First-principles data

formula	space group	functional	crystal density [g cm⁻³]	ΔE vs. competing phases [meV per atom]	crystal binding energy relative to isolated atoms [eV per atom]	density of states at the Fermi level [per eV per atom]	measured
NiBi3	Pnma	r2SCAN+rVV10	10.90	13	3.13	0.46	density 10.9 g/cm³ (single crystal, X-ray density, X-ray diffraction)